DFT results

Mg8V5O16 (space group P-1, triclinic) by hybrid DFT (HSE06) => calculated direct gap E_g^dir 1.90 eV
Ca4GaSn3 (space group Pmm2, orthorhombic) by DFT (r2SCAN) => DOS at the Fermi level 0.24 per eV per atom
C16H10N4O4 (space group P-1, triclinic) by r²SCAN+rVV10 => 2p orbital population per C atom (occupied states) 2.6, mean energy of the filled carbon 2p states measured from the valence band edge -4.69 eV, 1s orbital population per H atom (occupied states) 0.7, mean energy of the filled hydrogen 1s states measured from the valence band edge -4.96 eV, 2p orbital population per O atom (occupied states) 4.4, mean energy of the filled oxygen 2p states measured from the valence band edge -3.12 eV
Rb2SrCeTe4 (space group P2/m) by r²SCAN+rVV10 => closest Ce–Te contact distance 3.07 Å, closest Sr–Te contact distance 3.30 Å, closest Rb–Te contact distance 3.57 Å
BaSiO3 (barium metasilicate) (space group R-3m, rhombohedral) by DFT (r2SCAN) => band gap pressure coefficient 82.1 meV/GPa, calculated band gap volume deformation potential -12.2 eV, calculated derivative of the smallest direct gap with respect to ln V -12.3 eV, inverse volume compressibility 148 GPa
SrCaAgAu (space group Amm2, orthorhombic) by DFT (r2SCAN) => elastic constant C44 17.8 GPa, elastic constant C55 22.3 GPa, elastic constant C66 21.3 GPa
Er5Si4 (space group P2_1/c, monoclinic) by DFT (r2SCAN) => average Bader charge of Er 1.46 e, average Bader charge of Si -1.83 e
Mg3IrAl3Si2 (space group P-62m, hexagonal), Mössbauer hyperfine parameters of 193Ir by DFT (r2SCAN) => δ_IS (Ir, rel. to Ir metal) 1.02 mm/s
crystalline TaVC2 gate on amorphous HfO2, with 4.5 interfacial O atoms per nm² by r²SCAN with HSE06 band edges (remark: a learned potential made the glass; doubtful) => p-type barrier height 4.043 eV
Re(0001) on Ta2O5(110) (B-type pentoxide structure) by r²SCAN+rVV10 with HSE06 band edges => n-type barrier height 1.64 eV
K2RhO3 (space group P63/mcm) by DFT (r2SCAN) => magnetic moment 0.00 μB per atom
K4Np3TiS8 (space group R-3m, rhombohedral) by r²SCAN+rVV10 => enthalpy of formation -1.83 eV/atom
NaAcCr2O8 (space group I-4m2) by r²SCAN shifted to the HSE06 gap => E_onset (direct absorption, α = 1/μm) 3.96 eV, calculated absorption onset relative to the band gap 0.13 eV, E_onset (direct absorption, α = 10/μm) 4.31 eV, α_dir(589 nm) 0.00 per μm, ideal solar conversion efficiency of a 0.5 micron thick PV cell without phonon-assisted absorption 0.0 %
MgAuIn (space group F-43m) by DFT (r2SCAN) => reflectance at a wavelength of 450 nm 29 %, reflectance at a wavelength of 550 nm 83 %, reflectance at a wavelength of 633 nm 87 %, reflectance at a wavelength of 650 nm 87 %
Al4CON2 (space group I-42m, tetragonal) by r²SCAN with spin–orbit coupling => VB spin splitting 0.00 meV, conduction-band spin splitting 0.00 meV
Bi2Cu2O2SeS (space group P4mm, tetragonal) by DFT (r2SCAN) => frequency of the most intense IR-active phonon 265 cm^-1, band strength A of the most intense IR absorption 2427 km/mol, summed IR intensity ΣI_IR 8244 km/mol, maximum polar-mode LO frequency ω_LO 504 cm^-1
Ca5Mg3 (space group Cmmm) by DFT (r2SCAN) => enthalpy of formation -0.03 eV/atom
Ba2PdPt (space group P21/m) by DFT (r2SCAN) => elastic constant C44 18.6 GPa, elastic constant C55 15.4 GPa, elastic constant C66 20.9 GPa, elastic constant C15 2.1 GPa, elastic constant C25 -1.2 GPa, elastic constant C35 0.4 GPa
YSc2Al (space group P4/mmm, tetragonal) by DFT (r2SCAN) => plasma energy 2.99 eV, Fermi velocity v_F (rms) 3.39 ×10⁵ m/s, ρ_0 × λ 19.9 ×10⁻¹⁶ Ω m², min. plasma freq. 2.81 eV, max. plasma freq. 3.08 eV, resistivity–mean free path product along the best axis 18.6 ×10⁻¹⁶ Ω m²
EuHCl (europium hydride chloride) (space group P4/nmm, tetragonal), uniaxial strain ε = +1% along [110] by DFT-PBEsol => mean ε_trans -0.232 %
Nb2C (niobium subcarbide) (space group P-3m1, trigonal), uniaxial strain ε = -2.4% along [0001] by MS1 => average volume per atom 13.8 Å^3/atom
BaSr2Lu4O9 (space group R32, rhombohedral) by DFT-PBEsol => calculated band gap E_g 3.06 eV
CsGe2VBr8 (space group P-3, trigonal) by r²SCAN+U+rVV10 => calculated band gap E_g 1.17 eV
ZnGa2TeSe3 (space group P1, triclinic) by r²SCAN and r²SCAN+rVV10 => largest electro-optic tensor element r_ij 4.95 pm/V, maximum electro-optic figure of merit n³r 99.5 pm/V, maximum n³r/ε with ε along the applied field 9.56 pm/V